{"compound": "WZnAl2", "space_group": "I4/mmm", "method": "r²SCAN", "volume of the unit cell [Å³]": 116.7, "number of atoms in the cell": 8}
{"compound": "BaScSe2F", "space_group": "P4/mmm", "method": "PBEsol", "volume of the unit cell [Å³]": 115.8, "number of formula units Z": 1, "volume per atom [Å³]": 23.16}
{"compound": "Ti5Al11", "space_group": "P4mm, No. 99", "method": "r²SCAN", "volume of the unit cell (Z = 1) [Å³]": 250.4}
{"compound": "ordered HgSe0.8Te0.2", "space_group": "I-4m2, No. 119", "method": "MACE-MPA-0 (machine-learned potential)", "volume of the unit cell (20 atoms) [Å³]": 645.4}
{"compound": "Tb5V2O12", "space_group": "P-1, No. 2", "method": "r2SCAN+U", "volume of the unit cell (19 atoms) [Å³]": 244.9}
{"compound": "Rb2CuPd2S4", "space_group": "Pm", "method": "r2SCAN+rVV10", "volume of the unit cell [Å³]": 856.1, "number of atoms in the cell": 36}
{"compound": "Pd2AuHg", "space_group": "P4/mmm, No. 123", "method": "r²SCAN", "volume of the unit cell (Z = 1) [Å³]": 67.36}
{"compound": "K3MoO5", "space_group": "C2/c, No. 15", "method": "r2SCAN+U", "volume of the unit cell [Å³]": 652.3, "number of atoms in the cell": 36}
{"compound": "Rb4AgH5", "space_group": "R-3m, No. 166", "method": "HSE06", "volume of the unit cell (hexagonal axes) [Å³]": 672.3, "number of formula units Z": 3}
{"compound": "cubic perovskite RbMnF3", "method": "LAK", "volume of the unit cell (5 atoms) [Å³]": 75.72, "volume per atom [Å³]": 15.14}
{"compound": "SnP3", "space_group": "Pmm2, No. 25", "method": "r²SCAN", "volume of the unit cell (4 atoms) [Å³]": 77.40}
{"compound": "Ni4CdSb", "space_group": "C2/m", "method": "r2SCAN+rVV10", "volume of the unit cell (12 atoms) [Å³]": 158.8}
{"compound": "Hf3TaWC5", "space_group": "Imm2, No. 44", "method": "PBEsol", "volume of the unit cell (20 atoms) [Å³]": 230.0}
{"compound": "NiSe2", "space_group": "Pa-3, No. 205", "method": "r2SCAN+rVV10", "volume of the unit cell [Å³]": 204.0, "number of atoms in the cell": 12, "volume per atom [Å³]": 17.00}
{"compound": "6H-Ba3YIr2O9", "method": "r²SCAN", "volume of the unit cell [Å³]": 436.2, "number of atoms in the cell": 30, "volume per atom [Å³]": 14.54}
{"compound": "PuIrSn", "space_group": "P-62m, No. 189", "method": "r²SCAN", "volume of the unit cell [Å³]": 193.0, "number of atoms in the cell": 9}
{"compound": "BaPd", "space_group": "Cmcm", "method": "r2SCAN+rVV10", "volume of the unit cell (8 atoms) [Å³]": 238.2}
{"compound": "HfNI", "space_group": "Pmmn, No. 59", "method": "r2SCAN+rVV10", "volume of the unit cell [Å³]": 142.4, "number of atoms in the cell": 6}
{"compound": "Bi3RuFe2O9", "space_group": "P-3m1", "method": "r²SCAN", "volume of the unit cell (Z = 1) [Å³]": 186.9}
{"compound": "SnSi3Ge6", "space_group": "Cm", "method": "GFN1-xTB (tight binding)", "volume of the unit cell [Å³]": 485.4, "number of formula units Z": 2, "volume per atom [Å³]": 24.27}
{"compound": "ordered Mg0.5Cd0.5Cl", "space_group": "C2/m, No. 12", "method": "HSE06", "volume of the unit cell [Å³]": 242.5, "number of atoms in the cell": 8, "volume per atom [Å³]": 30.31}
{"compound": "CsCrH3", "space_group": "P3121", "method": "r²SCAN", "volume of the unit cell (Z = 3) [Å³]": 238.7}
{"compound": "Cs2PdF6", "space_group": "P-3m1, No. 164", "method": "PBEsol", "volume of the unit cell [Å³]": 165.5, "number of formula units Z": 1, "volume per atom [Å³]": 18.39}
{"compound": "La2MnVO6", "space_group": "P21/c, No. 14", "method": "r2SCAN+U", "volume of the unit cell (Z = 2) [Å³]": 249.8}
{"compound": "CuScS2", "space_group": "P3m1", "method": "r²SCAN", "volume of the unit cell [Å³]": 72.44, "number of formula units Z": 1}
{"compound": "Cd4BeSe5", "space_group": "I-4", "method": "LDA", "volume of the unit cell (Z = 2) [Å³]": 489.2}
{"compound": "Ra4ZrO6", "space_group": "R-3c, No. 167", "method": "r²SCAN", "volume of the unit cell (hexagonal axes) [Å³]": 1314, "number of formula units Z": 6}
{"compound": "TiSbS3", "space_group": "Pnma, No. 62", "method": "r2SCAN+rVV10", "volume of the unit cell (Z = 4) [Å³]": 424.4}
{"compound": "PtNi2Ge", "space_group": "I-4m2, No. 119", "method": "r²SCAN", "volume of the unit cell (8 atoms) [Å³]": 100.1}
{"compound": "SnGe4S5", "space_group": "Immm, No. 71", "method": "PET-MAD-S 1.6 (machine-learned potential)", "volume of the unit cell [Å³]": 418.7, "number of formula units Z": 2}
{"compound": "Ca3Rh4Ge4", "space_group": "I-43m, No. 217", "method": "r²SCAN", "volume of the unit cell (Z = 2) [Å³]": 432.7, "volume per atom [Å³]": 19.67}
{"compound": "CsCuCdS2", "space_group": "Cmme", "method": "PET-OMat-S (machine-learned potential)", "volume of the unit cell [Å³]": 567.3, "number of formula units Z": 4}